First-principles data

Within LDA (VWN), GaIrMg in I4mm (+1% biaxial strain in the (001) plane) is found to have a density of states within about 0.2 eV of the Fermi energy of 0.444 states/eV per atom and a mean Fermi velocity ⟨vF⟩ of 3.478 10⁵ m/s.

N on O's site in C3H3InO6 in P63 (site 6c at 0.02 0.58 0.76) was studied in r2SCAN+rVV10 with HSE06 band edges, where its (+1/−1) thermodynamic transition level above the valence band edge equals 3.57 eV and its (+1/−1) thermodynamic transition level below the conduction band edge equals 3.23 eV.

CaF₆GaIn in P312 was studied in r2SCAN shifted to the HSE06 gap, where its direct-transition absorption onset at α = 1 × 10⁴ cm⁻¹ equals 5.06 eV, its calculated absorption onset relative to the band gap equals 0.21 eV, its direct-transition absorption onset at α = 10 × 10⁴ cm⁻¹ equals 5.14 eV, its α_direct at λ = 589 nm equals 0.00 per μm and its theoretical maximum power conversion efficiency of a 0.5 μm thick solar cell from direct absorption equals 0.0 %.

AlC₂Hf₇N₂ in Pmm2 was studied in r²SCAN, where its longest center-to-vertex distance in the Hf coordination polyhedron equals 2.387 Å.